First-principles data

| formula | space group | functional | unit cell volume (18 atoms) [Å³] |
|---|---|---|---|
| ThCu5Sb3 | P4/nmm | r²SCAN+rVV10 | 328.0 |